First-principles data

When Au2GaMg7 in #156 is calculated with DFT-r2SCAN, the spectral position of the reflectivity minimum is 700 nm and the reflectance R(λ_dip) is 54 %.
When CuDyPb in #194 is calculated with DFT-r2SCAN, the spectral position of the reflectivity minimum is 460 nm and the reflectance R(λ_dip) is 39 %.
We ran DFT-r2SCAN on Ta3Nb4 in I4/mmm and found that its spectral position of the reflectivity minimum is 570 nm and its reflectance R(λ_dip) is 45 %.
When InPdZn2 in #63 is calculated with DFT-r2SCAN, the spectral position of the reflectivity minimum is 600 nm and the reflectance R(λ_dip) is 62 %.
When C2GeZr3 in #194 is calculated with DFT-r2SCAN, the spectral position of the reflectivity minimum is 440 nm and the reflectance R(λ_dip) is 44 %.
When Ag3Sb in #59 is calculated with DFT-r2SCAN, the spectral position of the reflectivity minimum is 690 nm and the reflectance R(λ_dip) is 56 %.
We ran DFT-r2SCAN on Ba2Ga3SnZn4 in #115 and found that its spectral position of the reflectivity minimum is 700 nm and its reflectance R(λ_dip) is 52 %.
We ran r2SCAN+rVV10 on BaPdSb in #187 and found that its spectral position of the reflectivity minimum is 410 nm and its reflectance R(λ_dip) is 18 %.
When Mg4CuIn3 in P4/mmm is calculated with DFT-r2SCAN, the spectral position of the reflectivity minimum is 440 nm and the reflectance R(λ_dip) is 75 %.
When Ga2IrRu in #123 is calculated with DFT-r2SCAN, the spectral position of the reflectivity minimum is 570 nm and the reflectance R(λ_dip) is 38 %.
When In2MgPt in #63 is calculated with DFT-r2SCAN, the spectral position of the reflectivity minimum is 580 nm and the reflectance R(λ_dip) is 55 %.
We ran DFT-r2SCAN on CuIn4PdSr2 in #38 and found that its spectral position of the reflectivity minimum is 630 nm and its reflectance R(λ_dip) is 52 %.